First-principles data

Calculations on W3TaS7Se in P3m1 with GFN1-xTB (tight binding) yield a volume of the conventional unit cell of 206.3 Å³ and a number of atoms in the cell of 12. With MACE-MPA-0 (machine-learned potential), we obtain for BiCeO2Te in P21/m a volume of the conventional unit cell (Z = 2) of 240.7 Å³ and a volume per atom of 24.07 Å³. Calculations on Au2CuSbTe4 in I-42m with r2SCAN+rVV10 yield a cell volume (16 atoms) of 482.4 Å³. With r²SCAN, we obtain for Ti3Cu2Hg2Zn2 in I4/mmm a unit cell volume of 292.3 Å³, a number of formula units Z of 2 and a volume per atom of 16.24 Å³. With r2SCAN+U, we obtain for Sr2CrAmO6 in P21/c a unit cell volume of 265.0 Å³ and a number of atoms in the cell of 20. Calculations on Na2CdGeSe4 in I-4 with r2SCAN+rVV10 yield a unit cell volume (Z = 2) of 443.4 Å³. Calculations on NiFeSb in F-43m with PET-OMat-S (machine-learned potential) (remark: not the ground state) yield a unit-cell volume of 202.1 Å³ and a number of atoms in the cell of 12. Calculations on Ag2CdSc in P4mm with TM yield a unit cell volume of 75.66 Å³ and a number of atoms in the cell of 4. Calculations on TiCdKCl6 in C2/c with r2SCAN+U+rVV10 yield a cell volume of 994.0 Å³ and a number of formula units Z of 4. With PBEsol, we obtain for Ga4AlNP4 in R3m a volume of the conventional unit cell (hexagonal axes, 30 atoms) of 543.2 Å³ and a volume per atom of 18.11 Å³. Calculations on MgZnO2 in R-3m with PBE yield a volume of the conventional unit cell (hexagonal axes) of 118.7 Å³, a number of formula units Z of 3 and a volume per atom of 9.893 Å³. With r²SCAN, we obtain for AuBeRbS2 in Cccm a volume of the unit cell of 460.0 Å³ and a number of formula units Z of 4. Calculations on Ti2ZrHfN4 in P2/m with r²SCAN yield a cell volume of 85.64 Å³ and a number of formula units Z of 1. Calculations on AgMnCl3 in P6322 with r2SCAN+rVV10 yield a unit cell volume of 211.5 Å³ and a number of formula units Z of 2. Calculations on ZnCoY2 in Fm-3m with PBEsol yield a unit cell volume (16 atoms) of 313.9 Å³ and a volume per atom of 19.62 Å³. Calculations on RuSn2Zr12AlO32 in Fmm2 with r²SCAN yield a conventional cell volume (Z = 4) of 2147 Å³ and a volume per atom of 11.18 Å³.